{"formula": "CdInSbSe", "sg": "No. 160", "xc": "HSE06+SOC", "undoped thermopower at room temperature with ∇T along a [μV/K]": -35, "undoped thermopower at 600 K with ∇T along a [μV/K]": -6, "undoped thermopower at 900 K with ∇T along a [μV/K]": 0, "c-axis Seebeck coefficient αc (undoped, T = 300 K) [μV/K]": -399, "c-axis Seebeck coefficient αc (undoped, T = 600 K) [μV/K]": -275, "c-axis Seebeck coefficient αc (undoped, T = 900 K) [μV/K]": -238}
{"formula": "tungsten(IV) telluride (WTe2)", "sg": "No. 160", "xc": "r2SCAN+SOC", "remark": "The undoped crystal's own electrons and holes change the coefficient by 10 μV/K or more up to 10¹⁹ per cm³ at 900 K, and the second set's often at heavier doping and lower temperature too. Those values hang on the gap, and on giving electrons and holes the same relaxation time. r2SCAN usually makes a gap too narrow. HSE06 gives these bands a gap of 0.96 eV", "undoped thermopower at 600 K with ∇T along a [μV/K]": -21, "undoped thermopower at 900 K with ∇T along a [μV/K]": -60, "c-axis Seebeck coefficient αc (undoped, T = 600 K) [μV/K]": -724, "c-axis Seebeck coefficient αc (undoped, T = 900 K) [μV/K]": -462}
{"formula": "Bi6MoO12", "sg": "R-3", "xc": "r2SCAN+SOC", "Seebeck coefficient at zero doping and T = 900 K [μV/K]": 132}
{"formula": "Ca2MgAs2 (calcium magnesium arsenide)", "sg": "No. 36", "xc": "HSE06+SOC", "undoped thermopower at 900 K with ∇T along a [μV/K]": -831}
{"formula": "BaTl2", "sg": "P63/mmc", "xc": "HSE06+SOC", "undoped thermopower at room temperature with ∇T along a [μV/K]": 2, "undoped thermopower at 600 K with ∇T along a [μV/K]": -13, "undoped thermopower at 900 K with ∇T along a [μV/K]": -24, "c-axis Seebeck coefficient αc (undoped, T = 600 K) [μV/K]": -77, "c-axis Seebeck coefficient αc (undoped, T = 900 K) [μV/K]": -73}
{"formula": "Mo2SeS3", "sg": "No. 156", "xc": "HSE06+SOC", "Seebeck coefficient at zero doping and T = 600 K [μV/K]": -189, "Seebeck coefficient at zero doping and T = 900 K [μV/K]": -141}
{"formula": "CuPtPS2", "sg": "No. 36", "xc": "r2SCAN+SOC", "remark": "The undoped crystal's own electrons and holes change the coefficient by 10 μV/K or more up to 10¹⁹ per cm³ at 300 K, up to 10¹⁹ at 600 K and up to 10²⁰ at 900 K, and the second set's often at heavier doping and lower temperature too. Those values, of which some even have their sign reversed, hang on the gap, and on giving electrons and holes the same relaxation time. r2SCAN usually makes a gap too narrow. HSE06 gives these bands a gap of 0.71 eV", "c-axis Seebeck coefficient αc (undoped, T = 300 K) [μV/K]": -184, "c-axis Seebeck coefficient αc (undoped, T = 600 K) [μV/K]": -106, "c-axis Seebeck coefficient αc (undoped, T = 900 K) [μV/K]": -75}
{"formula": "BaSnO2 (barium tin oxide)", "sg": "No. 14", "xc": "r2SCAN+SOC", "Seebeck coefficient S of the undoped material in its most conductive direction at 900 K [μV/K]": -308, "900 K undoped thermopower along the axis of second-highest σ [μV/K]": -923, "S (undoped, third-best conducting axis, 900 K) [μV/K]": 786}
{"formula": "K2AuP (potassium gold phosphide)", "sg": "No. 63", "xc": "r2SCAN+SOC", "remark": "The undoped crystal's own electrons and holes change the coefficient by 10 μV/K or more up to 10¹⁹ per cm³ at 900 K, and the second set's often at heavier doping and lower temperature too. Those values hang on the gap, and on giving electrons and holes the same relaxation time. r2SCAN usually makes a gap too narrow. HSE06 gives these bands a gap of 1.41 eV", "undoped thermopower at 600 K with ∇T along a [μV/K]": -811, "undoped thermopower at 900 K with ∇T along a [μV/K]": -568, "thermopower S (undoped, b direction, 600 K) [μV/K]": -358, "thermopower S (undoped, b direction, 900 K) [μV/K]": -280, "c-axis Seebeck coefficient αc (undoped, T = 600 K) [μV/K]": -804, "c-axis Seebeck coefficient αc (undoped, T = 900 K) [μV/K]": -556}
{"formula": "β-zirconium(II) iodide", "xc": "r2SCAN+SOC", "remark": "The undoped crystal's own electrons and holes change the coefficient by 10 μV/K or more up to 10¹⁸ per cm³ at 300 K, up to 10²⁰ at 600 K and up to 10²⁰ at 900 K, and the second set's often at heavier doping and lower temperature too. Those values, of which some even have their sign reversed, hang on the gap, and on giving electrons and holes the same relaxation time. r2SCAN usually makes a gap too narrow. HSE06 gives these bands a gap of 0.65 eV", "undoped thermopower at room temperature with ∇T along a [μV/K]": -365, "undoped thermopower at 600 K with ∇T along a [μV/K]": -260, "undoped thermopower at 900 K with ∇T along a [μV/K]": -194, "thermopower S (undoped, b direction, 300 K) [μV/K]": 237, "thermopower S (undoped, b direction, 600 K) [μV/K]": 171, "thermopower S (undoped, b direction, 900 K) [μV/K]": 136}
{"formula": "intermetallic SmMgIn", "sg": "No. 189", "xc": "hybrid DFT (HSE06)", "Seebeck coefficient at zero doping and T = 300 K [μV/K]": -11, "Seebeck coefficient at zero doping and T = 600 K [μV/K]": -18, "Seebeck coefficient at zero doping and T = 900 K [μV/K]": -21}
{"formula": "PbFCl-type NdSeF", "xc": "hybrid DFT (HSE06)", "Seebeck coefficient at zero doping and T = 900 K [μV/K]": -215}